Simulation summary

1. BiMgNi2O6 [No. 146]: r²SCAN+U nearest-neighbour Ni–O distance 1.99 Å, nearest-neighbour Mg–O distance 2.05 Å, nearest-neighbour Bi–O distance 2.09 Å
2. CHf3In [No. 63]: DFT (r2SCAN) nearest-neighbour Hf–C distance 2.26 Å, nearest-neighbour Hf–In distance 2.99 Å
3. ordered CoSb0.5As0.5 [No. 51]: DFT (r2SCAN) nearest-neighbour Co–As distance 2.47 Å, nearest-neighbour Co–Sb distance 2.50 Å
4. AuBi2Zr6 [No. 189]: DFT (r2SCAN) nearest-neighbour Zr–Au distance 2.75 Å, nearest-neighbour Zr–Bi distance 3.03 Å
5. AgAt2Li [No. 156]: r²SCAN+rVV10 nearest-neighbour Li–At distance 2.84 Å, nearest-neighbour Ag–At distance 2.90 Å
6. AcCd5 [No. 191]: DFT (r2SCAN) NN Cd–Cd separation 2.95 Å, nearest-neighbour Ac–Cd distance 3.49 Å
7. PrB2O4Cl [P-1]: DFT (r2SCAN) nearest-neighbour B–O distance 1.32 Å, nearest-neighbour Pr–O distance 2.40 Å, nearest-neighbour B–Cl distance 2.84 Å
8. Sc6SiSe5 [C2/m]: DFT (r2SCAN) nearest-neighbour Sc–Si distance 2.60 Å, nearest-neighbour Sc–Se distance 2.73 Å
9. O7V3 [No. 1]: r²SCAN+U+rVV10 nearest-neighbour V–O distance 1.55 Å
10. HfSc2Zn2 [No. 63]: DFT (r2SCAN) nearest-neighbour Sc–Zn distance 2.84 Å, nearest-neighbour Hf–Zn distance 2.89 Å
11. Ag3AlGa6 [No. 164]: DFT (r2SCAN) nearest-neighbour Ga–Al distance 2.72 Å, NN Ga–Ga separation 2.75 Å, nearest-neighbour Ag–Ga distance 2.76 Å
12. CuRbS4U [No. 2]: DFT (r2SCAN) NN S–S separation 2.17 Å, nearest-neighbour Cu–S distance 2.21 Å, nearest-neighbour U–S distance 2.54 Å, nearest-neighbour Rb–S distance 3.19 Å
13. FrRb2PdF5 [P4/mbm]: DFT (r2SCAN) nearest-neighbour Pd–F distance 1.96 Å, nearest-neighbour Rb–F distance 2.78 Å, nearest-neighbour Fr–F distance 3.20 Å
14. LaO6Ta2 [No. 12]: DFT (r2SCAN) nearest-neighbour Ta–O distance 1.89 Å, nearest-neighbour La–O distance 2.39 Å
15. Ge2MgNi [No. 63]: DFT (r2SCAN) nearest-neighbour Ni–Ge distance 2.46 Å, nearest-neighbour Mg–Ni distance 2.62 Å
16. Ga3La [No. 12]: DFT (r2SCAN) NN Ga–Ga separation 2.48 Å, nearest-neighbour La–Ga distance 3.13 Å
17. SrIn2O4 [Pnma]: DFT (r2SCAN) nearest-neighbour In–O distance 2.15 Å, nearest-neighbour Sr–O distance 2.54 Å
18. BeF6SnTl2 [No. 1]: DFT (r2SCAN) nearest-neighbour Be–F distance 1.52 Å, nearest-neighbour Sn–F distance 2.03 Å, nearest-neighbour Tl–F distance 2.60 Å
19. C18H13ClN2O [No. 2]: r²SCAN+rVV10 nearest-neighbour C–H distance 1.08 Å, nearest-neighbour C–N distance 1.16 Å, nearest-neighbour C–O distance 1.23 Å, NN C–C separation 1.35 Å, nearest-neighbour C–Cl distance 1.74 Å
20. CoO3Sr [No. 36]: r²SCAN+U nearest-neighbour Co–O distance 1.78 Å, nearest-neighbour Sr–O distance 2.65 Å
21. BeCrNaS3 [No. 63]: DFT (r2SCAN) nearest-neighbour Be–S distance 2.07 Å, nearest-neighbour Cr–S distance 2.41 Å, nearest-neighbour Na–S distance 2.91 Å
22. Co3Hf4Ni [No. 166]: DFT (r2SCAN) nearest-neighbour Hf–Co distance 2.74 Å, nearest-neighbour Hf–Ni distance 2.74 Å
23. AgCeI6 [No. 2]: r²SCAN+rVV10 nearest-neighbour Ag–I distance 2.83 Å, nearest-neighbour Ce–I distance 2.96 Å
24. MgS4ScV [No. 74]: DFT (r2SCAN) nearest-neighbour Mg–S distance 2.43 Å, nearest-neighbour V–S distance 2.45 Å, nearest-neighbour Sc–S distance 2.57 Å